DFT results

Calculations on Si on Al's site in alpha-Al2O3 (R-3c) with HSE06 (remark: shallow levels aren't counted) yield a highest stable charge state q_max of 1 e.
Calculations on a phosphorus-on-indium antisite (PIn) in zinc-blende InP (F4̄3m) with HSE06 (remark: shallow levels aren't counted) yield a highest stable charge state q_max of 2 e and a most negative thermodynamically stable charge state of 0 e.
With HSE06, we obtain for a complex of a boron-for-gallium substitution and a scandium-for-gallium substitution (BGa–ScGa) in wurtzite GaN (P6₃mc) (remark: shallow levels aren't counted) a highest stable charge state q_max of 1 e and a most negative thermodynamically stable charge state of 0 e.
Calculations on In on Si's site next to interstitial Fe in diamond cubic Si (Fd-3m) with HSE06 (remark: shallow levels aren't counted) yield a highest stable charge state q_max of 1 e and a most negative thermodynamically stable charge state of 0 e.